r2SCAN meta-GGA predicts that hexagonal PdMgLa (P-62m) has an electrical resistivity along the a axis at 300 K of 79 uOhm cm and a c-axis resistivity at 300 K of 48 uOhm cm. r2SCAN shifted to the HSE06 gap predicts that monoclinic NbAcLiN3 (C2/c) has a calculated excess of the optical onset over the energy gap of 0.59 eV, a direct absorption onset at α = 10 μm⁻¹ of 2.76 eV, an α_dir(589 nm) of 0.00 per μm and a photovoltaic efficiency limit of a 0.5 μm film from direct optical transitions of 11.7 %. HSE06 hybrid DFT gives hexagonal CsBrCl2 (P63/mmc) ((0001) in-plane biaxial strain of +3%) an average volume per atom of 53.4 Å³ per atom. r2SCAN+U predicts that CoSiF6 (R-3) has a Pugh ratio (K/G) of 1.01, a longitudinal wave speed c_L of 4.89 km/s, a shear wave velocity of 3.19 km/s, an average speed of sound of 3.50 km/s, a characteristic Debye temperature Θ of 467 K and a minimal lattice thermal conductivity (k_min) of 1.3 W m-1 K-1. DD-RSH-CAM gives Li vacancy in LiCa2C3H (P4/mbm) an E(0/-) - E_VBM of 0.00 eV and an E_CBM - E(0/-) of 2.33 eV. r2SCAN meta-GGA gives monoclinic Zn3Pt2Zr2 (C2/m) a calculated E_g of 0.00 eV. r2SCAN+U gives monoclinic PtNiY2O6 (P21/c) an EFG V_zz (Y) of -8.44 ×10²¹ V/m², an Y-site field-gradient asymmetry parameter of 0.46, an EFG V_zz (Ni) of -1.84 ×10²¹ V/m², a Ni-site field-gradient asymmetry parameter of 0.50, a Ni quadrupolar coupling constant C_Q (absolute value) of 7.22 MHz and a Ni NQR frequency ν_NQR (highest line) of 3.76 MHz. r2SCAN meta-GGA gives Sc2Bi (I4/mmm) a logarithmic volume derivative of the magnetic moment of 1.58 and a bulk modulus of 62.8 GPa. HSE06+SOC predicts that n-type carriers in monoclinic Y2O4 (C2/m) has a thermoelectric power at 600 K and a carrier density of 1e+18 cm⁻³ of -728 μV/K, a thermoelectric power at 600 K and a carrier density of 1e+19 cm⁻³ of -530 μV/K, a thermoelectric power at 600 K and a carrier density of 1e+20 cm⁻³ of -334 μV/K and a thermoelectric power at 600 K and a carrier density of 1e+21 cm⁻³ of -150 μV/K. HSE06+SOC gives CuGa3As2Te2 (P-4m2) a σ_a/τ (undoped, 600 K) of 0.0013 ×10¹⁸ per Ω m s, a σ_a/τ (undoped, 900 K) of 0.041 ×10¹⁸ per Ω m s, an intrinsic σ/τ along c at 600 K of 0.0010 ×10¹⁸ per Ω m s and an intrinsic σ/τ along c at 900 K of 0.030 ×10¹⁸ per Ω m s. r2SCAN meta-GGA gives monoclinic Al8Mg3 (C2/m) an average Bader volume of Mg of 6.1 Å^3 and an average Bader volume of Al of 21.8 Å^3. RPA+ on HSE06's orbitals predicts that diffusion of interstitial potassium in θ-Al2O3 (charge state +1) (remark: this method missed its lab check) has a ΔE_m ([0 1 0] direction) of 0.76 eV. r2SCAN with HSE06 band edges gives the yttrium self-interstitial (Y_i) in orthorhombic CuYS2 (Pnma) (defect formation energy minimized over growth conditions) a formation energy at the VBM for charge state +3 of -0.67 eV, a formation energy at the VBM for charge state +2 of 0.95 eV, a formation energy at the VBM for charge state +1 of 3.00 eV and a formation energy at the VBM for charge state 0 of 5.54 eV. r2SCAN with hybrid band edges predicts that 4H-SiC with an a-P0.8B0.2O1.67N0.42 overlayer (remark: a learned potential made the glass) has a valence band step from P0.8B0.2O1.67N0.42 to 4H-SiC of 1.354 eV. r2SCAN with HSE06's shift gives 20.5Al2O3·37.3GeO2·36.1SiO2·6SrO glass (remark: a learned potential made the glass) a calculated E_g (Tauc) of 5.054 eV and an index of refraction at 633 nm of 1.610. r2SCAN meta-GGA predicts that orthorhombic Co2YLaGe4 (Amm2) has a ρλ along the worst axis of 56.0 ×10⁻¹⁶ Ω m². r2SCAN meta-GGA predicts that Ru6Al5P (Immm) has a rigidity modulus of 121 GPa, a Young's modulus of 309 GPa, a Poisson's ratio of 0.28, a density ρ of 8.23 g/cm3, a bulk modulus of 231 GPa and an A_U of 0.01. r2SCAN meta-GGA predicts that tetragonal Zn3AuPt2 (P4/mmm) has a rigidity modulus of 48.3 GPa, a Young's modulus of 132 GPa, a Poisson's ratio of 0.37, a density ρ of 14.8 g/cm3, a bulk modulus of 168 GPa and an A_U of 0.44. r2SCAN+U predicts that monoclinic WCs3Cl2F6 (C2/m) has a mean W spin magnetic moment including the spin polarization it induces of 1 μB. r2SCAN meta-GGA predicts that Ni3Pd (I4/mmm) has a palladium site moment of 0.30 μB. r2SCAN+rVV10 predicts that BaAg2(112) deposited on Mo(110) has a work of separation of 2.26 J/m^2, a shortest interfacial contact distance of 2.72 angstrom and a contact potential difference Φ(BaAg2) − Φ(Mo) of -1.88 eV. r2SCAN meta-GGA gives monoclinic In5Co2Zr2Sc2 (P2/m) a C46 of 3.5 GPa. r2SCAN meta-GGA gives tetragonal PdV2 (P4/nmm) (pressure: 6 GPa) a volumetric change of -2.893 %. r2SCAN meta-GGA predicts that trigonal ZrSc3C2Sb2 (P3m1) has a Sc 3d projected DOS at the Fermi level (states/eV per Sc atom) of 0.62, a Zr 4d projected DOS at the Fermi level (states/eV per Zr atom) of 1.04, a C 2p projected DOS at the Fermi level (states/eV per C atom) of 0.089, a Sb 5s projected DOS at the Fermi level (states/eV per Sb atom) of 0.019 and a Sb 5p projected DOS at the Fermi level (states/eV per Sb atom) of 0.45.